Calculated properties

SrZrRhAl (space group F-43m, cubic) was studied in PET-OMat-S (machine-learned potential), where its lowest optical phonon at the zone centre (negative if imaginary) equals 109.3 cm⁻¹.
CsTe2O6 (space group R-3m, rhombohedral) was studied in r2SCAN, where its shear modulus equals 74.3 GPa, its Young's modulus equals 184 GPa, its Poisson ratio equals 0.24, its density equals 5.66 g/cm³, its hydrostatic bulk modulus equals 116 GPa and its universal anisotropy index equals 0.10.
Tm2Mn2O7 (space group Fd-3m, cubic) (absolute temperature 300 K) was studied in r²SCAN+U, where its frequency below which heat is carried (50%) equals 64 cm-1 and its frequency below which heat is carried (90%) equals 289 cm-1.
A (311) slab of Cu3Au-type MnPt3 (thickness t = 3.5 Å) was studied in r2SCAN, where its net moment equals 1.3 μB per atom.
Within MACE-MPA-0 (machine-learned potential), CaMnRhP2 (space group I-4m2) (+0.5% uniaxial strain along [100]) is found to have a lowest optical phonon at the zone centre (negative if imaginary) of 143.8 cm⁻¹.
Mg2Sc3TiS8 (space group R-3m, rhombohedral) was studied in r2SCAN, where its gap slope with pressure equals -25.8 meV/GPa, its calculated gap slope with log volume equals 1.99 eV, its calculated least direct gap slope with log volume equals 0.91 eV, its log moment slope with log volume equals 0.22 and its hydrostatic bulk modulus equals 77.1 GPa.
Within r²SCAN+U, MgCo4P12O36 (space group P1) is found to have a calculated band gap of 0.2 eV.
Within r²SCAN with HSE06 band edges, Cl on O's site in Li8PbO6 (space group R-3) (remark: further charges may be stable) is found to have a unpaired electrons (charge +1) of 0.00 and a unpaired electrons (charge 0) of 1.
Electrons in LiTbO2 (space group Pnma, orthorhombic) was studied in r²SCAN+SOC, where its highest power factor over relaxation time (300 K) equals 9.2 ×10¹⁰ W/(m K² s), its highest power factor over relaxation time (600 K) equals 24 ×10¹⁰ W/(m K² s) and its highest power factor over relaxation time (900 K) equals 43 ×10¹⁰ W/(m K² s).
HfZn2Ge2 (space group Cmcm) was studied in r2SCAN, where its states at Fermi level with spin-orbit coupling equals 0.26 per eV per atom.
BaCu2V2O8 (space group I-42d, tetragonal) (absolute temperature 300 K) was studied in r2SCAN, where its frequency below which heat is carried in 100 nm grains (50%) equals 48 cm-1 and its frequency below which heat is carried in 100 nm grains (90%) equals 233 cm-1.
Sc2OS2 (space group Cmc21, orthorhombic) was studied in r²SCAN+D3(BJ), where its volume equals 16 Å³ per atom.